SbAsNb₂O₈ (Pm, monoclinic) | PBE+D3(BJ) | conventional cell volume (Z = 1): 181.5 Å³
B₄PN₃ (Imm2, orthorhombic) | r2SCAN+rVV10 | conventional cell volume: 173.6 Å³ | number of formula units Z: 2 | volume per atom: 10.85 Å³